r2SCAN meta-GGA gives LiMn3S4F2 (space group P-3m1) (+2% uniaxial strain along [11-20], other dimensions held) a calculated energy gap of 0.00 eV.
r2SCAN+rVV10 gives AgOsCl2F6 (space group Cmmm, no. 65) an Ag 4d PDOS per atom integrated over occupied states of 9.9, an occupied Ag 4d band center relative to the valence band maximum of -0.96 eV, an Os 5d PDOS per atom integrated over occupied states of 5.0, an occupied Os 5d band center relative to the valence band maximum of -4.71 eV, a Cl 3p PDOS per atom integrated over occupied states of 4.8 and an occupied Cl 3p band center relative to the valence band maximum of -2.65 eV.